First-principles data

[r2SCAN meta-GGA] cubic ZrAuZn₂ (space group F-43m, No. 216), 197Au Mössbauer spectrum: Au Mössbauer ΔE_Q = 0.00 mm/s
[r2SCAN meta-GGA] cubic YPdAuSn (space group F-43m, No. 216), 197Au Mössbauer spectrum: Au Mössbauer ΔE_Q = 0.00 mm/s